Task: estimate the r2SCAN+rVV10 result for glassy ZnO-In2O3-SnO2-SiO2 (16.3 mol% SnO2, 15.2 mol% SiO2 and 8.7 mol% In2O3, balance ZnO) (remark: a learned potential made the glass).
Answer: mean Born effective charge (BEC) on indium atoms 3.22 e, mean Born effective charge (BEC) on oxygen atoms -1.99 e, mean Born effective charge (BEC) on silicon atoms 3.20 e, mean Born effective charge (BEC) on tin atoms 3.91 e and mean Born effective charge (BEC) on zinc atoms 2.13 e

Task: estimate the r2SCAN+rVV10 result for glassy Hf0.79Ti0.12Zr0.09O2 (remark: a learned potential made the glass).
Answer: mean Born effective charge (BEC) on hafnium atoms 5.10 e, mean Born effective charge (BEC) on oxygen atoms -2.55 e, mean Born effective charge (BEC) on titanium atoms 4.82 e and mean Born effective charge (BEC) on zirconium atoms 5.21 e